crystal & symmetry & case & method & remark & result \\
\hline
chalcopyrite zinc silicon arsenide & I-42d & p-type conduction & r2SCAN with spin–orbit coupling & - & maximum PF/τ at 300 K with a Seebeck coefficient of at least 100 μV/K in magnitude 8.1 ×10¹⁰ W/(m K² s); maximum PF/τ at 600 K with a Seebeck coefficient of at least 100 μV/K in magnitude 33 ×10¹⁰ W/(m K² s) \\
Ba1 Co4 Cu4 O24 Sr7 & Cm & - & r2SCAN+U & - & d_NN(Co–O) 1.83 Å; d_NN(Cu–O) 1.90 Å; d_NN(Sr–O) 2.63 Å; d_NN(Ba–O) 2.76 Å \\
strontium lutetium oxide & Cmcm & electron carriers & HSE06 with spin–orbit coupling & - & Seebeck coefficient α for a doping density of 1e+18/cm³ at 300 K -443 uV/K; Seebeck coefficient α for a doping density of 1e+19/cm³ at 300 K -250 uV/K; Seebeck coefficient α for a doping density of 1e+20/cm³ at 300 K -90 uV/K; Seebeck coefficient α for a doping density of 1e+21/cm³ at 300 K -21 uV/K \\
Ir1 O6 Sr1 Ti1 & P312 & - & r2SCAN and HSE06 & signs depend on the cell's orientation & piezoelectric coefficient d14 1.4 pC/N; piezoelectric coefficient d22 5.4 pC/N \\
Al2 Sc3 Zn7 & R-3m & - & r²SCAN & metallic, and in good metals electrons carry most of the heat & B/G 1.64; speed of sound (longitudinal) 5.53 km/s; transverse sound velocity 3.21 km/s; Debye velocity 3.56 km/s; Debye temperature T_D 417 K; minimal lattice thermal conductivity (k_min) 1.0 W/m-K \\
PbBrI & R-3m & -1% biaxial strain in the (0001) plane & r2SCAN-L & - & calculated bandgap 2.3 eV \\
Ge1 Mn1 Ta1 & P-62m & - & r²SCAN & - & elastic shear modulus 93.7 GPa; modulus of elasticity in tension 235 GPa; Poisson coefficient 0.26; theoretical density 11.4 g/cm^3; bulk modulus B 160 GPa; elastic anisotropy index Aᵁ 0.69 \\
Hf2TaZn & P4/mmm & - & r²SCAN & - & reflectivity at 450 nm 51 %; reflectivity at 550 nm 53 %; reflectivity at 633 nm 51 %; reflectivity at 650 nm 50 % \\
Hf1 Se1 & P63/mmc & start: HSE06 & G₀W₀@HSE06 with spin-orbit coupling & - & classification margin from one-shot GW 0.45 eV; E_inv (G0W0, negative for inverted bands) -0.47 eV; persistent inversion energy in the single-shot GW approximation 0.00 eV \\
As1 Ru1 Se1 & P21 & - & HSE06 & - & calculated direct band gap 1.971 eV \\
C2 Ca1 O6 Zn1 & R-3 & (11-26) surface & r²SCAN & perhaps lowered by a distortion & surface formation energy 0.7 J/m^2 \\
As2 K2 P1 & Fmmm & - & r2SCAN+rVV10 shifted to the HSE06 gap & - & calculated energy difference ΔE (absorption onset minus band gap) 0.22 eV; direct absorption onset at α = 10 μm⁻¹ 1.64 eV; α_direct at λ = 589 nm 45 per μm; theoretical maximum power conversion efficiency of a 0.5 μm thick solar cell from direct absorption 25.0 % \\
Au6 Si1 Sn2 & P21/c & - & r²SCAN & - & Fermi-level DOS projected onto Au 5d orbitals (per eV per Au atom) 0.11; Fermi-level DOS projected onto Sn 5s orbitals (per eV per Sn atom) 0.085; Fermi-level DOS projected onto Sn 5p orbitals (per eV per Sn atom) 0.54; Fermi-level DOS projected onto Si 3p orbitals (per eV per Si atom) 0.44 \\
rock-salt sodium fluoride & Fm-3m & electron carriers & HSE06 with spin–orbit coupling & - & Seebeck coefficient α for a doping density of 1e+18/cm³ at 600 K -510 uV/K; Seebeck coefficient α for a doping density of 1e+19/cm³ at 600 K -314 uV/K; Seebeck coefficient α for a doping density of 1e+20/cm³ at 600 K -136 uV/K \\
As1 Ga1 N3 Sb3 & P3m1 & - & r²SCAN & - & enthalpy of formation 0.3 eV per atom \\
Cs2CN2 & C2/m & - & r2SCAN0 & - & calculated bandgap 4.6 eV \\
Ag1 Au3 Zn5 & P63/mcm & - & r²SCAN & - & average interband dielectric loss factor ε″ over the 800–2500 nm band 73 \\
Ge7 Ir3 & Im-3m & Sb in dilute solid solution & r²SCAN & it replaces Ge; with a chemical potential of 0.0 eV for the replaced atom & solution enthalpy referenced to the pure solute element 0.78 eV \\
ordered Sn0.4Ge0.3Si0.3 & Imm2 & arsenic atom occupying a tin lattice site (As(Sn)) (site 2 of 4), dopant: As, 25% & GGA-PBEsol & - & DOS near E_F (about ±0.4 eV) 0.247 states/eV per atom \\
Pd1 Zn1 Zr2 & P4/mmm & - & r²SCAN & - & width of the hyperbolic region 0.00 eV; average interband dielectric loss factor ε″ over the 800–2500 nm band 39 \\
ScAuCd & P4/mmm & - & r²SCAN & - & volume 20 Å3/atom \\
Ni2 Si2 Sr1 & I4/mmm & - & HSE03 & - & DOS near E_F (about ±0.4 eV) 0.456 states/eV per atom \\
Mn1 Ni12 Zn3 & P4/mmm & - & r²SCAN & metallic, and in good metals electrons carry most of the heat & B/G 2.34; speed of sound (longitudinal) 5.75 km/s; transverse sound velocity 3.00 km/s; Debye velocity 3.36 km/s; Debye temperature T_D 449 K; minimal lattice thermal conductivity (k_min) 1.3 W/m-K \\
As2 Cs4 K1 Rb1 & P-6m2 & - & r2SCAN+rVV10 & - & n-type DOS effective mass 0.20 m_e; electron effective density of states (Nc) at 300 K 2.3e+18 per cm³; energy difference between the first and second conduction bands 1.54 eV; hole effective mass m_h* 2.5 m_e; valence-band density-of-states effective mass 4.3 m_e; effective density of states in the valence band at 300 K 2.2e+20 per cm³ \\